formula	space group	system	functional	remark	result
Mg5ZnO6	C2/m	Al on Mg's site, site 2a at 0 0 0, in the growth that favours it most	r²SCAN with HSE06 band edges	-	ΔE_f(q = +1) with the Fermi energy at the VBM -2.51 eV; ΔE_f(q = 0) with the Fermi energy at the VBM 2.95 eV
O9P2Te2	No. 9	C atom occupying an O lattice site (C(O)), lattice site 4a (0.07 0.09 0.17), growth environment most favourable for its incorporation	r²SCAN with HSE06 band edges	further charges may be stable	ΔE_f(q = +1) with the Fermi energy at the VBM 3.73 eV; ΔE_f(q = 0) with the Fermi energy at the VBM 5.76 eV; ΔE_f(q = -1) with the Fermi energy at the VBM 8.29 eV; ΔE_f(q = -2) with the Fermi energy at the VBM 11.00 eV
wurtzite AlN	No. 186	missing N atom (v(N)), at the chemical potential limit most favorable to the defect	r²SCAN with HSE06 band edges	-	ΔE_f(q = -3) with the Fermi energy at the VBM 19.68 eV
Ba2Sn	Pnma	N on Sn's site, in the growth that favours it most	r²SCAN with HSE06 band edges	-	ΔE_f(q = +1) with the Fermi energy at the VBM 0.88 eV; ΔE_f(q = 0) with the Fermi energy at the VBM 1.11 eV; ΔE_f(q = -1) with the Fermi energy at the VBM 1.79 eV
Cu2CdGeTe2Se2	C2	Sb on Ge's site, in the growth that favours it most	r²SCAN+rVV10 with HSE06 band edges	-	ΔE_f(q = +1) with the Fermi energy at the VBM 0.61 eV; ΔE_f(q = 0) with the Fermi energy at the VBM 1.11 eV; ΔE_f(q = -1) with the Fermi energy at the VBM 1.91 eV
AsIrSb	No. 14	S atom occupying an As lattice site (S(As)), at the chemical potential limit most favorable to the defect	r²SCAN with HSE06 band edges	further charges may be stable	ΔE_f(q = +1) with the Fermi energy at the VBM -0.06 eV; ΔE_f(q = 0) with the Fermi energy at the VBM 0.89 eV; ΔE_f(q = -1) with the Fermi energy at the VBM 1.82 eV
baghdadite (Ca3O9Si2Zr)	-	missing Ca atom (v(Ca)), 4e site at (0.36, 0.08, 0.39), most favorable growth conditions for the defect	r²SCAN with HSE06 band edges	-	ΔE_f(q = +4) with the Fermi energy at the VBM 1.64 eV; ΔE_f(q = +3) with the Fermi energy at the VBM 1.68 eV; ΔE_f(q = +2) with the Fermi energy at the VBM 1.75 eV; ΔE_f(q = +1) with the Fermi energy at the VBM 2.79 eV; ΔE_f(q = -1) with the Fermi energy at the VBM 5.10 eV; ΔE_f(q = -2) with the Fermi energy at the VBM 6.96 eV
FeAsS	P21/c	S vacancy, in the growth that favours it most	r²SCAN with HSE06 band edges	-	ΔE_f(q = +1) with the Fermi energy at the VBM 2.47 eV; ΔE_f(q = 0) with the Fermi energy at the VBM 3.07 eV; ΔE_f(q = -1) with the Fermi energy at the VBM 3.82 eV; ΔE_f(q = -2) with the Fermi energy at the VBM 5.01 eV
RbSn2(PO4)3	R-3	N on O's site, site 18f at 0.09 0.86 0.7, in the growth that favours it most	r²SCAN with HSE06 band edges	-	ΔE_f(q = +1) with the Fermi energy at the VBM 1.29 eV; ΔE_f(q = 0) with the Fermi energy at the VBM 2.69 eV; ΔE_f(q = -1) with the Fermi energy at the VBM 5.85 eV
Cu2O4Sr	No. 88	Sr interstitial (Sr(i)), atomic chemical potentials pinned by the products of host decomposition	r²SCAN with HSE06 band edges	further charges may be stable	ΔE_f(q = +2) with the Fermi energy at the VBM 2.57 eV; ΔE_f(q = +1) with the Fermi energy at the VBM 3.26 eV; ΔE_f(q = 0) with the Fermi energy at the VBM 5.00 eV
In2Mg2Se5	No. 164	In interstitial (In(i)), at the chemical potential limit most favorable to the defect	r²SCAN+rVV10 with HSE06 band edges	-	ΔE_f(q = +1) with the Fermi energy at the VBM 0.61 eV; ΔE_f(q = 0) with the Fermi energy at the VBM 2.04 eV; ΔE_f(q = -1) with the Fermi energy at the VBM 4.10 eV
ErH2K3O10Si3	No. 62	P atom occupying a Si lattice site (P(Si)), 8d (0.1, 0.6, 0.91), at the defect's most favourable chemical potentials	r²SCAN with HSE06 band edges	-	ΔE_f(q = +1) with the Fermi energy at the VBM -2.58 eV; ΔE_f(q = -1) with the Fermi energy at the VBM 8.26 eV